| crystal | space group | theory | m* of holes parallel to the (001) plane [m_0] | hole mass parallel to the c-axis [m_0] |
|---|---|---|---|---|
| Gd₂Cu₂O₂TeSe | P4mm, No. 99 | r²SCAN | 0.44 | 2.7 |